Computed values

When the v(La)[0] defect (next to 6 Te) in La4PoTe3 (space group Pm-3m, no. 221) (32-site supercell, all Δμ = 0 relative to the elemental phases) is calculated with r2SCAN+SOC (remark: doubtful: it includes the strain energy of another functional's geometry), the formation energy is 1.6 eV. When W2ZrC2 (space group Immm, no. 71) is calculated with PET-MAD-S 1.6 (machine-learned potential), the lowest optical phonon at the zone centre (negative if imaginary) is 145.3 cm⁻¹. We ran optPBE-vdW on Mg2C3 (space group C2/m) and found that its calculated smallest direct gap is 2.326 eV. We ran r²SCAN on Nd28C2O41 (space group P3, no. 143) and found that its density is 7.08 g/cm³ and its energy above competing phases is 46 meV/atom. When Cs4AgAuP2 (space group C2/m) is calculated with r2SCAN+rVV10, the electrons per atom (filled shells, P 3p) is 4.5 and the band centre from the valence band top (filled shells, P 3p) is -1.54 eV. We ran HSE on Al6IrNiRh4 (space group I4/mmm, no. 139) and found that its elastic constant C33 is 355.6 GPa, its elastic constant C44 is 121.8 GPa, its Poisson's ratio (Hill average) is 0.295, its longitudinal speed of sound in a polycrystal is 6.312 km/s, its transverse speed of sound in a polycrystal is 3.405 km/s and its elastic Debye temperature is 481.7 K. We ran r²SCAN on AgIn2Ga (space group Amm2) and found that its elastic constant (C44) is 11.5 GPa, its elastic constant (C55) is 17.7 GPa and its elastic constant (C66) is 20.8 GPa. When the orthorhombic Zn2SnO4 (010) [spinel (110)]/zinc-blende ZnTe (110) heterojunction is calculated with r2SCAN+rVV10 with HSE06 band edges, the valence offset (film less substrate) is -2.27 eV and the conduction offset (film less substrate) is -1.48 eV. We ran r²SCAN on AlRuMnSc (space group F-43m, no. 216) and found that its energy above hull is 2 meV/atom, its cohesive energy is 4.81 eV/atom and its density is 6.19 g/cm³. We ran r²SCAN on full-Heusler SnZrCo2 and found that its states at Fermi level with spin-orbit coupling is 0.19 per eV per atom. When Ag3As2O8 (space group P21/c, no. 14) (absolute temperature 300 K) is calculated with r²SCAN, the lattice thermal conductivity within one 100 nm grain (a) is 1.3 W/(m K), the lattice thermal conductivity within one 100 nm grain (b) is 1.2 W/(m K) and the lattice thermal conductivity within one 100 nm grain (c) is 1.5 W/(m K). We ran r²SCAN on La2Sr2O5 (space group Cmcm, no. 63) and found that its magnetic moment is 0.0 μB per atom. When Bi2SF4 (space group P42/mnm, no. 136) is calculated with r²SCAN, the bulk modulus is 108 GPa. We ran r²SCAN on PdB (space group I4/mmm, no. 139) (remark: without LO-TO splitting) and found that its highest zone-center phonon is 956 cm⁻¹. We ran r²SCAN on Ga4Ni2Zr3 (space group C2/m, no. 12) and found that its plasma frequency is 2.60 eV, its rms Fermi velocity is 2.93 ×10⁵ m/s, its resistivity times mean free path is 23.4 ×10⁻¹⁶ Ω m², its lowest plasma frequency is 1.97 eV, its highest plasma frequency is 2.93 eV and its resistivity times mean free path along best axis is 18.2 ×10⁻¹⁶ Ω m². Measurements on Ni2MnSb (Fm-3m) find a = 6.001 Å (L2_1). When Heusler Ni2MnSb (space group Fm-3m, no. 225) is calculated with GGA-PBEsol, the lattice constant a is 5.970 Å, the density is 9.178 g/cm³, the mean distance to the nearest neighbour is 2.585 Å, the shortest distance from Sb to its first shell of neighbours is 2.585 Å and the longest distance from Sb to its first shell of neighbours is 2.585 Å. When InSI (space group Pbca) is calculated with HSE, the formation energy is -0.7 eV per atom. We ran r2SCAN with spin–orbit coupling on electrons in SrLaAgTe2S (space group Cmcm) and found that its Seebeck coefficient at 900 K (doping 1e+18 per cm³) is -586 μV/K, its Seebeck coefficient at 900 K (doping 1e+19 per cm³) is -394 μV/K, its Seebeck coefficient at 900 K (doping 1e+20 per cm³) is -207 μV/K and its Seebeck coefficient at 900 K (doping 1e+21 per cm³) is -74 μV/K. We ran GGA-PBEsol on SnRh2Cr (space group I4/mmm, no. 139) (-2% [110] uniaxial strain) and found that its calculated band gap is 0.0 eV. We ran r²SCAN on NiAg (space group Pm-3m, no. 221) and found that its density is 10.05 g/cm³, its mean distance to the nearest neighbour is 2.614 Å, its lattice constant a is 3.019 Å and its mean distance from the Ag site to its 8 nearest neighbours is 2.614 Å. We ran r²SCAN on ScIrPdZn (space group F-43m) and found that its formation energy is -0.8 eV per atom. We ran GGA-PBEsol on Ga2InP2As (space group Imm2, no. 44) and found that its volume is 23 Å³ per atom. We ran r²SCAN on GaFeLa4 (space group P-1, no. 2) and found that its states at the Fermi level per eV per atom of its element (La 5d) is 0.74, its states at the Fermi level per eV per atom of its element (La 4f) is 0.097, its states at the Fermi level per eV per atom of its element (Fe 3d) is 0.59, its states at the Fermi level per eV per atom of its element (Ga 4s) is 0.030 and its states at the Fermi level per eV per atom of its element (Ga 4p) is 0.43. We ran PET-MAD-S 1.6 (machine-learned potential) on Ru2MoTi (space group P4/mmm, no. 123) and found that its shear modulus (Hill average) is 72.64 GPa, its Young's modulus (Hill average) is 193.6 GPa, its elastic constant C11 is 308.7 GPa, its elastic constant C12 is 93.98 GPa, its elastic constant C13 is 163.1 GPa and its elastic constant C33 is 287.6 GPa. When the AlPt7Ca2P3 (001) surface (space group I-4m2, no. 119) (P termination above 2 Pt) is calculated with r²SCAN, the work function is 5.2 eV. When Sn2Ag2YLa (space group P3m1, no. 156) is calculated with r²SCAN, the nearest neighbours (Ag–Sn) is 2.79 Å, the nearest neighbours (Y–Ag) is 3.07 Å and the nearest neighbours (La–Ag) is 3.27 Å. We ran r²SCAN on Ga3Au4Sr2Ge (space group P-4m2, no. 115) and found that its width of hyperbolic range is 0.00 eV and its mean interband ε2 from 800 to 2500 nm is 43. We ran r²SCAN on Al3Hf2Si2 (space group C2/m, no. 12) and found that its unscreened plasma energy of free electrons is 4.55 eV, its least unscreened plasma energy over polarisations is 4.09 eV, its lowest plasmon is 17.53 eV, its sunlight absorbed by an opaque piece is 40 %, its daylight through a 10 nm film is 20 % and its width of hyperbolic range is 0.00 eV. We ran r2SCAN+rVV10 on cesium neptunyl(VI) tetrachloride (Cs2NpO2Cl4) (space group C2/m, no. 12) and found that its sizes of spin moments (with spin-orbit coupling, Np) is 0.75 μB and its net spin moment (with spin-orbit coupling) is 0.93 μB per formula unit. We ran r²SCAN on Ru2MoAl (space group P4/mmm) and found that its plasma frequency is 5.71 eV, its rms Fermi velocity is 5.63 ×10⁵ m/s, its resistivity times mean free path is 9.12 ×10⁻¹⁶ Ω m², its lowest plasma frequency is 2.91 eV, its highest plasma frequency is 6.69 eV and its resistivity times mean free path along best axis is 6.56 ×10⁻¹⁶ Ω m². We ran r2SCAN+rVV10 on fcc Pt (111) grown on rhombohedral ZnSnF6 (01-12) and found that its shortest distance across is 2.45 Å and its interface dipole is -0.17 eV. When CuAgSbO4 (space group Imma, no. 74) is calculated with r2SCAN with spin–orbit coupling, the spin magnetisation is 0.13 T.